{"formula": "LaRu3Be2", "sg": "P6/mmm", "xc": "r2SCAN meta-GGA", "magnetic moment [μB/formula unit]": 0.00}
{"formula": "LiGdF4", "sg": "Cmcm", "xc": "PBE+U", "remark": "another spin order may be lower", "magnetic moment [μB/formula unit]": 7.00}
{"formula": "CrCo2Al", "sg": "Fm-3m", "xc": "WC", "magnetic moment [μB/formula unit]": 3.00}
{"formula": "Na2TiCrS4", "sg": "P2/m", "xc": "optB88-vdW", "remark": "another spin order may be lower", "magnetic moment [μB/formula unit]": 3.98}